First-principles data

## SrY5Zn6 (space group Cmmm)
r2SCAN meta-GGA results
mean interband ε2 from 800 to 2500 nm: 21

## Ti2WIn (space group P4/mmm)
r2SCAN meta-GGA results
mean interband ε2 from 800 to 2500 nm: 24

## Cu2AsTe4 (space group P-42m)
r2SCAN+rVV10 results
mean interband ε2 from 800 to 2500 nm: 21

## IrCuZn (space group C2/m)
r2SCAN meta-GGA results
mean interband ε2 from 800 to 2500 nm: 49

## SmPdSn (space group Pnma)
r2SCAN meta-GGA results
mean interband ε2 from 800 to 2500 nm: 21

## La2MgPt3Ge4 (space group P-4m2)
r2SCAN meta-GGA results
mean interband ε2 from 800 to 2500 nm: 23

## Hf2Rh5Ge (space group Pbam)
r2SCAN meta-GGA results
mean interband ε2 from 800 to 2500 nm: 26

## Ta2RhSe6 (space group C2/m)
r2SCAN+rVV10 results
mean interband ε2 from 800 to 2500 nm: 6.9

## FePd4Cu (space group Cmmm)
r2SCAN meta-GGA results
mean interband ε2 from 800 to 2500 nm: 40

## RuCuSn4 (space group I4/mcm)
r2SCAN meta-GGA results
mean interband ε2 from 800 to 2500 nm: 23

## ordered ScCd0.2Zn0.8 (space group P4/mmm)
r2SCAN meta-GGA results
mean interband ε2 from 800 to 2500 nm: 13

## SrAuSi2 (space group P21/m)
r2SCAN meta-GGA results
mean interband ε2 from 800 to 2500 nm: 17

## PdAg2Zn (space group P4/mmm)
r2SCAN meta-GGA results
mean interband ε2 from 800 to 2500 nm: 31

## Ag15Al4Sn (space group P4/mmm)
r2SCAN meta-GGA results
mean interband ε2 from 800 to 2500 nm: 24

## LaMg6Ag6 (space group Immm)
r2SCAN meta-GGA results
mean interband ε2 from 800 to 2500 nm: 56

## La6AlSe5 (space group C2/m)
r2SCAN+rVV10 results
mean interband ε2 from 800 to 2500 nm: 13